Calculated properties

We ran DFT (PBEsol) on MgCu3S2Te2 (space group R3m, rhombohedral) and found that its cell volume V (hexagonal axes, Z = 3) is 517.6 Å³.

We ran PET-MAD-S 1.6 (machine-learned potential) on tetragonal SrHfO3 and found that its unit cell volume (Z = 4) is 273.1 Å³.

We ran N12 on vacancy-ordered double perovskite Cs2TiI6 and found that its volume of the unit cell (Z = 4) is 1586 Å³.

When Cr16CoNi (space group C2/m, monoclinic) is calculated with r2SCAN meta-GGA (remark: doubtful), the unit cell volume is 407.6 Å³ and the number of atoms in the cell is 36.

When TaSi4C5 (space group R3m, rhombohedral) is calculated with DFT (PBEsol), the volume of the conventional unit cell (hexagonal axes, Z = 3) is 332.1 Å³.

When BaMgSi (space group Pnma, orthorhombic) is calculated with r2SCAN+rVV10, the cell volume is 329.0 Å³ and the number of atoms in the cell is 12.

When Al7P3As2Sb2 (space group R3m) is calculated with r2SCAN meta-GGA, the unit cell volume (hexagonal axes, Z = 3) is 990.3 Å³.

We ran optB86b-vdW on RbSnAs (space group P63mc) and found that its unit cell volume is 201.1 Å³, its number of atoms in the cell is 6 and its volume per atom is 33.52 Å³.

When TaCo5 (space group P-62m, hexagonal) is calculated with SevenNet-l3i5 (machine-learned potential), the volume of the conventional unit cell is 70.56 Å³ and the number of formula units Z is 1.

We ran r2SCAN meta-GGA on SrMg2GeSi (space group I4mm, tetragonal) and found that its volume of the conventional unit cell is 229.4 Å³ and its number of formula units Z is 2.

When LaCdO (space group P4/nmm, tetragonal) is calculated with r2SCAN meta-GGA, the volume of the conventional unit cell is 140.4 Å³ and the number of atoms in the cell is 6.

When HfSiO4 (space group Cmmm, orthorhombic) is calculated with PET-OMat-S (machine-learned potential), the unit cell volume (Z = 2) is 124.1 Å³ and the volume per atom is 10.34 Å³.